DFT results

## ordered Ga<sub>0.6</sub>Al<sub>0.4</sub>As (No. 5), (221) facet
DFT (r2SCAN) results
surface energy: 0.78 J/m²

## BaLaCuS3 (Pnma), (301) surface
r2SCAN+rVV10 results
surface energy: 0.75 J/m²

## Zr<sub>5</sub>Si<sub>4</sub> (No. 92), (100) facet
DFT (r2SCAN) results
surface energy: 2.00 J/m²

## half-Heusler TiPtSn, (110) facet
DFT (r2SCAN) results
surface energy: 1.85 J/m²

## Sc<sub>4</sub>In<sub>2</sub>O<sub>9</sub> (No. 165), (01-12) facet
DFT (r2SCAN) results
surface energy: 1.33 J/m²

## La<sub>3</sub>MgO (No. 221), (211) facet
DFT (r2SCAN) results
surface energy: 0.98 J/m²

## Gd<sub>2</sub>SiO<sub>5</sub> (No. 15), (10-1) facet
DFT (r2SCAN) results
remark: perhaps lowered by a distortion
surface energy: 1.01 J/m²

## Sm<sub>3</sub>Ga<sub>2</sub>Sn<sub>3</sub> (No. 63), (100) facet
DFT (r2SCAN) results
surface energy: 0.95 J/m²

## ordered InP<sub>0.75</sub>As<sub>0.25</sub> (No. 156), (11-20) facet, 4.2 Å film
PET-MAD-S 1.6 (machine-learned potential) results
surface energy: 0.52 J/m²

## RuPt<sub>2</sub>Ni<sub>2</sub>Al<sub>5</sub> (No. 99), (110) facet, 8.5 Å film
r2SCAN+rVV10 results
surface energy: 1.83 J/m²

## Ti<sub>3</sub>Mo<sub>2</sub>Tc<sub>2</sub> (No. 166), (01-12) facet
DFT (r2SCAN) results
surface energy: 2.95 J/m²

## Ag<sub>3</sub>Cu<sub>2</sub> (No. 166), (10-11) facet, 12.0 Å film
r2SCAN+D4 results
surface energy: 1.32 J/m²

## Cu<sub>2</sub>SiSeS<sub>2</sub> (No. 36), (010) facet
DFT (r2SCAN) results
surface energy: 0.35 J/m²

## Y3Ni2Ga9 (Immm), (012) surface, no spin
DFT (r2SCAN) results
surface energy: 1.23 J/m²

## SrCu<sub>2</sub>Si<sub>2</sub> (No. 139), (101) facet
DFT (r2SCAN) results
surface energy: 1.14 J/m²

## V<sub>4</sub>Mn<sub>3</sub>Fe (No. 229), (211) facet
DFT (r2SCAN) results
surface energy: 2.50 J/m²